Computed values

Within r2SCAN, Ba3 O6 Rh1 Sm1 (R-3c) (remark: 4f levels left out) is found to have an energy above hull of 0.0 meV/atom and a density of 7.02 g/cm³.